1. BaMnC (P4/nmm): r2SCAN+rVV10 unit cell volume (6 atoms) 122.4 Å³, volume per atom 20.40 Å³
2. TiTaMoRu$_{3}$ (P3m1): SOGGA unit cell volume (6 atoms) 87.85 Å³
3. Al$_{7}$PSb$_{6}$ (I$\bar{4}$m2): PET-OMAD-S (machine-learned potential) unit cell volume 775.6 Å³, number of atoms in the cell 28, volume per atom 27.70 Å³
4. Ca$_{2}$SnGeTe$_{4}$ (P2/m): r2SCAN unit cell volume 251.8 Å³, number of formula units Z 1
5. Sr$_{3}$MgO (Pm$\bar{3}$m): SevenNet-l3i5 (machine-learned potential) unit cell volume 155.4 Å³, number of formula units Z 1, volume per atom 31.08 Å³
6. titania (TiO$_{2}$) (Fd$\bar{3}$m): r2SCAN unit cell volume (48 atoms) 584.2 Å³
7. CdHf5 (P-62m): SevenNet-0 (machine-learned potential) unit cell volume (6 atoms) 132.6 Å³
8. Ta$_{2}$NbP$_{3}$ (P$\bar{6}$2m): SevenNet-l3i5 (machine-learned potential) unit cell volume (12 atoms) 192.0 Å³